{"compound": "Cu2Ga2Te3S", "space_group": "C2", "system": "Cu vacancy, in the growth that favours it most", "method": "r2SCAN+rVV10 with HSE06 band edges", "formation energy in the 0 charge state with the Fermi level at the valence band maximum [eV]": 0.42, "formation energy in the -1 charge state with the Fermi level at the valence band maximum [eV]": 0.46}
{"compound": "TeSe5", "space_group": "C2", "system": "H interstitial defect, in the growth that favours it most", "method": "r2SCAN+rVV10 with HSE06 band edges", "formation energy in the +1 charge state with the Fermi level at the valence band maximum [eV]": 0.91, "formation energy in the 0 charge state with the Fermi level at the valence band maximum [eV]": 2.02, "formation energy in the -1 charge state with the Fermi level at the valence band maximum [eV]": 2.32}
{"compound": "NaPbB5O9", "space_group": "P2_1/c", "system": "Mg replacing Na, in the growth that favours it most", "method": "r2SCAN with HSE06 band edges", "remark": "further charges may be stable", "formation energy in the +1 charge state with the Fermi level at the valence band maximum [eV]": -2.05, "formation energy in the 0 charge state with the Fermi level at the valence band maximum [eV]": 2.15, "formation energy in the -1 charge state with the Fermi level at the valence band maximum [eV]": 8.14}
{"compound": "Ga7AlAs8", "space_group": "F-43m", "system": "Al-on-Ga antisite, site 24g at 0.0 0.25 0.25, in the growth that favours it most", "method": "r2SCAN with HSE06 band edges", "formation energy in the 0 charge state with the Fermi level at the valence band maximum [eV]": 0.02}
{"compound": "diamond cubic Si", "space_group": "Fd-3m", "system": "interstitial Ag, in the growth that favours it most", "method": "r2SCAN with HSE06 band edges", "formation energy in the +1 charge state with the Fermi level at the valence band maximum [eV]": 1.85, "formation energy in the 0 charge state with the Fermi level at the valence band maximum [eV]": 2.97}
{"compound": "baddeleyite (zirconium(IV) oxide)", "system": "Co replacing Zr, in the growth that favours it most", "method": "r2SCAN with HSE06 band edges", "formation energy in the -3 charge state with the Fermi level at the valence band maximum [eV]": 11.73}
{"compound": "Tl3VSe4", "space_group": "I-43m", "system": "Ce on Tl's site, in the growth that favours it most", "method": "r2SCAN+rVV10 with HSE06 band edges", "formation energy in the +3 charge state with the Fermi level at the valence band maximum [eV]": -1.09, "formation energy in the +2 charge state with the Fermi level at the valence band maximum [eV]": -0.94, "formation energy in the +1 charge state with the Fermi level at the valence band maximum [eV]": 0.19, "formation energy in the 0 charge state with the Fermi level at the valence band maximum [eV]": 1.73, "formation energy in the -1 charge state with the Fermi level at the valence band maximum [eV]": 3.35, "formation energy in the -2 charge state with the Fermi level at the valence band maximum [eV]": 5.90}
{"compound": "rhombohedral lanthanum oxide fluoride", "system": "S replacing F, in the growth that favours it most", "method": "r2SCAN with HSE06 band edges", "remark": "further charges may be stable", "formation energy in the +3 charge state with the Fermi level at the valence band maximum [eV]": -2.15, "formation energy in the 0 charge state with the Fermi level at the valence band maximum [eV]": 3.15}
{"compound": "Ga3AlN4", "space_group": "Cm", "system": "Mg replacing Al, in the growth that favours it most", "method": "r2SCAN with HSE06 band edges", "remark": "further charges may be stable", "formation energy in the 0 charge state with the Fermi level at the valence band maximum [eV]": 2.09, "formation energy in the -1 charge state with the Fermi level at the valence band maximum [eV]": 2.60}
{"compound": "aluminium nitride (AlN)", "space_group": "P4_2/mnm", "system": "Be replacing Al, in the growth that favours it most", "method": "r2SCAN with HSE06 band edges", "remark": "further charges may be stable", "formation energy in the 0 charge state with the Fermi level at the valence band maximum [eV]": 2.28, "formation energy in the -1 charge state with the Fermi level at the valence band maximum [eV]": 3.82}
{"compound": "CdZn3O4", "space_group": "Pmn2_1", "system": "Zn-on-Cd antisite, in the growth that favours it most", "method": "r2SCAN with HSE06 band edges", "remark": "Its formation energy is below zero at every Fermi level, so either the crystal takes up this defect in bulk, or a competing phase that would limit it isn't listed", "formation energy in the 0 charge state with the Fermi level at the valence band maximum [eV]": -0.11}
{"compound": "BaYAgTe3", "space_group": "Cmcm", "system": "Sr on Ag's site, in the growth that favours it most", "method": "r2SCAN+rVV10 with HSE06 band edges", "formation energy in the +1 charge state with the Fermi level at the valence band maximum [eV]": 1.75, "formation energy in the 0 charge state with the Fermi level at the valence band maximum [eV]": 3.08}
{"compound": "Ca3TeO6", "space_group": "P21/c", "system": "N on O's site, site 4e at 0.17 0.18 0.45, in the growth that favours it most", "method": "r2SCAN with HSE06 band edges", "formation energy in the +1 charge state with the Fermi level at the valence band maximum [eV]": 2.48, "formation energy in the 0 charge state with the Fermi level at the valence band maximum [eV]": 3.90, "formation energy in the -1 charge state with the Fermi level at the valence band maximum [eV]": 6.43}
{"compound": "HfZr3O8", "space_group": "P1", "system": "N replacing O, site 1a at 0.34 0.36 0.4, in the growth that favours it most", "method": "r2SCAN with HSE06 band edges", "remark": "further charges may be stable", "formation energy in the +3 charge state with the Fermi level at the valence band maximum [eV]": -2.73, "formation energy in the +2 charge state with the Fermi level at the valence band maximum [eV]": -1.26, "formation energy in the 0 charge state with the Fermi level at the valence band maximum [eV]": 2.05, "formation energy in the -1 charge state with the Fermi level at the valence band maximum [eV]": 4.22}
{"compound": "AgBi4F13", "space_group": "I-4", "system": "O replacing F, site 2c at 0 0.5 0.25, in the growth that favours it most", "method": "r2SCAN with HSE06 band edges", "remark": "further charges may be stable", "formation energy in the +1 charge state with the Fermi level at the valence band maximum [eV]": 2.17, "formation energy in the -1 charge state with the Fermi level at the valence band maximum [eV]": 2.83}
{"compound": "ZnC6H2O4N2·2H2O", "space_group": "P-1", "system": "Zn vacancy, in equilibrium with the phases into which the crystal would decompose", "method": "r2SCAN+rVV10 with HSE06 band edges", "remark": "further charges may be stable", "formation energy in the +2 charge state with the Fermi level at the valence band maximum [eV]": 1.29, "formation energy in the -1 charge state with the Fermi level at the valence band maximum [eV]": 8.19, "formation energy in the -2 charge state with the Fermi level at the valence band maximum [eV]": 9.29}
{"compound": "ZnInPS", "space_group": "R3m", "system": "Er replacing In, in the growth that favours it most", "method": "r2SCAN with HSE06 band edges", "formation energy in the 0 charge state with the Fermi level at the valence band maximum [eV]": 1.54}
{"compound": "Cd4TeSe3", "space_group": "R3m", "system": "missing Cd atom, site 3a at 0 0 0, in the growth that favours it most", "method": "r2SCAN+rVV10 with HSE06 band edges", "remark": "further charges may be stable", "formation energy in the +1 charge state with the Fermi level at the valence band maximum [eV]": 1.59, "formation energy in the -1 charge state with the Fermi level at the valence band maximum [eV]": 1.68, "formation energy in the -2 charge state with the Fermi level at the valence band maximum [eV]": 2.29}
{"compound": "Pr2(HPO3)3·H2O", "space_group": "P2_1/c", "system": "C replacing O, site 4e at 0.34 0.12 0.8, in equilibrium with the phases into which the crystal would decompose", "method": "r2SCAN with HSE06 band edges", "formation energy in the +4 charge state with the Fermi level at the valence band maximum [eV]": -5.16, "formation energy in the +3 charge state with the Fermi level at the valence band maximum [eV]": -2.57, "formation energy in the +1 charge state with the Fermi level at the valence band maximum [eV]": 1.10, "formation energy in the 0 charge state with the Fermi level at the valence band maximum [eV]": 4.19, "formation energy in the -1 charge state with the Fermi level at the valence band maximum [eV]": 9.28, "formation energy in the -2 charge state with the Fermi level at the valence band maximum [eV]": 13.42}
{"compound": "Ca2Zr3O8", "space_group": "C2/m", "system": "interstitial Ca, in the growth that favours it most", "method": "r2SCAN with HSE06 band edges", "remark": "further charges may be stable", "formation energy in the +2 charge state with the Fermi level at the valence band maximum [eV]": -7.15, "formation energy in the +1 charge state with the Fermi level at the valence band maximum [eV]": -2.69}
{"compound": "KMgP3O9", "space_group": "P-6c2", "system": "interstitial Mg, in the growth that favours it most", "method": "r2SCAN with HSE06 band edges", "remark": "further charges may be stable", "formation energy in the +2 charge state with the Fermi level at the valence band maximum [eV]": -4.13}
{"compound": "Cd2P6O17", "space_group": "P2_1/c", "system": "C replacing O, site 2a at 0 0 0, in the growth that favours it most", "method": "r2SCAN with HSE06 band edges", "remark": "By its imaginary polar vibration the perfect crystal would distort at 0 K, and these numbers are for the undistorted form", "formation energy in the +1 charge state with the Fermi level at the valence band maximum [eV]": 1.96, "formation energy in the 0 charge state with the Fermi level at the valence band maximum [eV]": 3.89, "formation energy in the -1 charge state with the Fermi level at the valence band maximum [eV]": 7.46, "formation energy in the -2 charge state with the Fermi level at the valence band maximum [eV]": 12.42}
{"compound": "Zn8TeSe7", "space_group": "F-43m", "system": "Co replacing Zn, site 16e at 0.13 0.13 0.13, in the growth that favours it most", "method": "r2SCAN with HSE06 band edges", "formation energy in the 0 charge state with the Fermi level at the valence band maximum [eV]": 0.19, "formation energy in the -1 charge state with the Fermi level at the valence band maximum [eV]": 2.17}
{"compound": "monoclinic germanium monophosphide", "space_group": "C2/m", "system": "As replacing P, site 4i at 0.04 0 0.33, in the growth that favours it most", "method": "r2SCAN+rVV10 with HSE06 band edges", "formation energy in the 0 charge state with the Fermi level at the valence band maximum [eV]": -0.01, "formation energy in the -2 charge state with the Fermi level at the valence band maximum [eV]": 2.85}